compound; symmetry; system; functional; remark; computed band gap [eV]
CuAu-ordered InAlAs2; P-4m2; -; DD-r2SCANH with spin-orbit coupling; -; 1.53
Na2ErBiS4; P2/m; -; hybrid DFT (HSE06); 4f levels left out; 2.75
C3H8NO5P; No. 14; -; hybrid DFT (HSE06); -; 7.12
Be3HgS3Se; No. 25; -; hybrid DFT (HSE06); -; 2.88
InSnSbTe4; -; 2D sheet; DFT (r2SCAN); -; 0.43
WLa2Te6O18; No. 158; -; hybrid DFT (HSE06); -; 3.75
CePuPS; R3m; -; hybrid DFT (HSE06); -; 0.00
RuTeS; No. 198; -; hybrid DFT (HSE06); -; 1.36
Rh8V; -; (100)-oriented film, about 8 Å thick ({110} on the underlying cubic axes); hybrid DFT (HSE06); -; 0.00
Cu4LiAl; C2/m; +2% uniaxial strain along [001], other dimensions held; HISS; doubtful: it relaxed to a cell whose proportions differ from the given one's by over 8%; 0.00
OsY2LiO6; No. 14; -; DFT (r2SCAN); -; 1.23
CdCs6F8; No. 148; -; hybrid DFT (HSE06); -; 6.87
Li2KF3; No. 71; -0.8% biaxial strain in the (010) plane; GW (G₀W₀@HSE06); -; 11.88
Al6Ni2Au3PtZr4Hf2; No. 8; -; HSEsol; -; 0.00
Y4Si3; I-43d; at 1.5 GPa; hybrid DFT (HSE06); -; 0.00
Rh5CuSe8; No. 216; -; DFT (r2SCAN); -; 0.00